Computed values

Q: What does BEEF-vdW, on RPBE's structures give for the (001) surface of LaNi3In6 in Pmmn?
A: The E_ads(H) from BEEF-vdW is -0.35 eV, the adsorption energy ΔE_ads of CO calculated with the BEEF-vdW functional is -1.15 eV and the hydrogen adsorption energy minus CO adsorption energy calculated with the BEEF-vdW functional is 0.80 eV.